| formula | space group | system | method | remark | calculated bandgap energy [eV] | experiment |
|---|---|---|---|---|---|---|
| Co2ZrSi2 | I4/mmm | - | PBEsol | - | 0.00 | - |
| Ba1 Mg2 Sb2 | P-3m1 | 1.5 GPa | HSE06@PBE | - | 1.33 | - |
| K1 Li4 S4 Sc1 | R3m | - | r2SCAN | - | 2.56 | - |
| Hf1 Pd2 Si2 | I4/mmm | at the lattice parameters of HfNi2Si2 | PBEsol | - | 0.00 | - |
| Ge1 Hg2 Se4 | I-4 | at the lattice parameters of Hg2SnSe4 | mBJ | - | 1.22 | unstrained Ge1 Hg2 Se4 (low-temperature tetragonal, I-4): band gap 1.17 eV |
| B6 N5 P1 | Cm | biaxial ε∥ = +2%, (010) plane | HSE06@PBE | - | 2.12 | - |
| Pb1 Pt1 | P63/mmc | - | PBE | - | 0.00 | - |
| B2 Dy1 Ni2 | C2/c | - | r2SCAN | 4f levels left out | 0.00 | - |